r2SCAN predicts that RbRhIO6 (space group P312) has a principal EFG component Vzz at the I site of 9.47 ×10²¹ V/m², an asymmetry parameter of the electric field gradient at I of 0.09, a modulus of the iodine nuclear quadrupole coupling e²Qq/h of 158 MHz, a highest NQR transition frequency for I of 47.2 MHz, a principal EFG component Vzz at the O site of -13.5 ×10²¹ V/m² and an asymmetry parameter of the electric field gradient at O of 0.95.
r2SCAN gives SrAgZnGa2 (space group I-4m2) a principal EFG component Vzz at the Sr site of 1.43 ×10²¹ V/m², an asymmetry parameter of the electric field gradient at Sr of 0.00, a modulus of the strontium nuclear quadrupole coupling e²Qq/h of 10.6 MHz, a highest NQR transition frequency for Sr of 1.76 MHz, a principal EFG component Vzz at the Ag site of 0.96 ×10²¹ V/m² and an asymmetry parameter of the electric field gradient at Ag of 0.00.
r2SCAN predicts that Sc2RuSi2 (space group P4/mbm) has a principal EFG component Vzz at the Sc site of 0.76 ×10²¹ V/m², an asymmetry parameter of the electric field gradient at Sc of 0.55, a modulus of the scandium nuclear quadrupole coupling e²Qq/h of 4.07 MHz, a highest NQR transition frequency for Sc of 0.844 MHz, a principal EFG component Vzz at the Ru site of 8.11 ×10²¹ V/m² and an asymmetry parameter of the electric field gradient at Ru of 0.00.
r2SCAN+U+rVV10 predicts that TlCrBrCl2 (space group P4/mmm) has a principal EFG component Vzz at the Tl site of 5.10 ×10²¹ V/m², an asymmetry parameter of the electric field gradient at Tl of 0.00, a principal EFG component Vzz at the Br site of 20.1 ×10²¹ V/m², an asymmetry parameter of the electric field gradient at Br of 0.00, a modulus of the bromine nuclear quadrupole coupling e²Qq/h of 150 MHz and a highest NQR transition frequency for Br of 75.0 MHz.
r2SCAN gives Mg5Al2 (space group C2/m) a principal EFG component Vzz at the Al site of 0.69 ×10²¹ V/m², an asymmetry parameter of the electric field gradient at Al of 0.43, a modulus of the aluminum nuclear quadrupole coupling e²Qq/h of 2.45 MHz and a highest NQR transition frequency for Al of 0.710 MHz.
r2SCAN predicts that WMo4Al (space group C2/m) has a principal EFG component Vzz at the W site of -3.17 ×10²¹ V/m², an asymmetry parameter of the electric field gradient at W of 0.90, a principal EFG component Vzz at the Al site of -0.72 ×10²¹ V/m², an asymmetry parameter of the electric field gradient at Al of 0.29, a modulus of the aluminum nuclear quadrupole coupling e²Qq/h of 2.57 MHz and a highest NQR transition frequency for Al of 0.758 MHz.
r2SCAN gives CaScMg6 (space group P-6m2) a principal EFG component Vzz at the Ca site of 0.68 ×10²¹ V/m², an asymmetry parameter of the electric field gradient at Ca of 0.00, a modulus of the calcium nuclear quadrupole coupling e²Qq/h of 0.666 MHz, a highest NQR transition frequency for Ca of 0.143 MHz, a principal EFG component Vzz at the Sc site of 1.48 ×10²¹ V/m² and an asymmetry parameter of the electric field gradient at Sc of 0.00.
r2SCAN+rVV10 gives Ba3LaInSe6 (space group R-3c) a principal EFG component Vzz at the Ba site of 3.88 ×10²¹ V/m², an asymmetry parameter of the electric field gradient at Ba of 0.63, a modulus of the barium nuclear quadrupole coupling e²Qq/h of 22.1 MHz, a highest NQR transition frequency for Ba of 11.8 MHz, a principal EFG component Vzz at the La site of -11.3 ×10²¹ V/m² and an asymmetry parameter of the electric field gradient at La of 0.00.
r2SCAN gives La2PdGe (space group Amm2) a principal EFG component Vzz at the Pd site of 13.3 ×10²¹ V/m², an asymmetry parameter of the electric field gradient at Pd of 0.12, a modulus of the palladium nuclear quadrupole coupling e²Qq/h of 212 MHz, a highest NQR transition frequency for Pd of 63.4 MHz, a principal EFG component Vzz at the Ge site of -5.03 ×10²¹ V/m² and an asymmetry parameter of the electric field gradient at Ge of 0.72.
r2SCAN+U gives double perovskite BaYMn2O6 (space group C2/m) a principal EFG component Vzz at the Mn site of 0.58 ×10²¹ V/m², an asymmetry parameter of the electric field gradient at Mn of 0.20, a modulus of the manganese nuclear quadrupole coupling e²Qq/h of 4.59 MHz and a highest NQR transition frequency for Mn of 1.37 MHz.
r2SCAN+rVV10 predicts that RbK2AcI6 (space group R3) has a principal EFG component Vzz at the Rb site of 1.48 ×10²¹ V/m², an asymmetry parameter of the electric field gradient at Rb of 0.00, a modulus of the rubidium nuclear quadrupole coupling e²Qq/h of 4.78 MHz, a highest NQR transition frequency for Rb of 2.39 MHz, a principal EFG component Vzz at the Ac site of -1.19 ×10²¹ V/m² and an asymmetry parameter of the electric field gradient at Ac of 0.00.
r2SCAN predicts that Cs4CdF6 (space group R-3c) has a principal EFG component Vzz at the Cd site of 0.25 ×10²¹ V/m², an asymmetry parameter of the electric field gradient at Cd of 0.00, a principal EFG component Vzz at the F site of 4.84 ×10²¹ V/m² and an asymmetry parameter of the electric field gradient at F of 0.13.